Compound	Symmetry	Theory	Remark	Net magnetic moment [μB/formula unit]
LaRuIrSi2	No. 119	r²SCAN	-	0.00
Hf3P2	No. 62	r²SCAN	-	0.00
NbSe5	No. 63	optB86b-vdW	-	0.00
Cu2MgO4	No. 2	LDA	-	0.00
Ni4VO8	No. 160	r²SCAN	the magnetic order is undecided	0.00
BaLa2ZnO5	No. 62	r²SCAN	-	0.00
Ta2ReCo	No. 225	r²SCAN	-	1.69
PtBrCl	No. 4	r2SCAN+rVV10	-	0.00